LaNiRhSn2 [P4/nmm] by r²SCAN (remark: metallic, and in good metals electrons carry most of the heat) → bulk over shear modulus 2.32, longitudinal sound speed 4.50 km/s, transverse sound speed 2.35 km/s, mean sound speed 2.63 km/s, Debye temperature 284 K, minimum lattice thermal conductivity 0.68 W/(m K)
K3Pb2PaS6 [C2/m] by r²SCAN+rVV10 → highest phonon frequency 324 cm-1, mean phonon frequency 149 cm-1, Debye temperature of the mean phonon frequency 286 K, widest phonon gap 14 cm-1, zero point energy 27.7 meV/atom, isochoric specific heat at 298 K 0.297 J/(g K)